First-principles data

## Nb₃Te (space group Pm3̄n, No. 223), 600 K
r²SCAN results
median mean free path (MFP) of heat-conducting phonons: 15 nm
median vg (heat carriers): 2.2 km s⁻¹
median heat-carrier lifetime: 7.5 ps